{"compound": "AgAu6Pt", "space_group": "I4/mmm", "method": "EAM (force field)", "arithmetic mean of the Voigt and Reuss shear moduli [GPa]": 30.90, "E_VRH [GPa]": 87.30, "stiffness matrix element C11 [GPa]": 187.4, "stiffness matrix element C12 [GPa]": 153.1, "stiffness matrix element C13 [GPa]": 157.1, "stiffness matrix element C33 [GPa]": 192.3}